Crystal; Space group; Functional; Calculated minimum direct energy gap less the fundamental gap with the dielectric-dependent range-separated hybrid DD-RSH-CAM [eV]
AgBaP; No. 194; DD-RSH-CAM with spin-orbit coupling; 0.30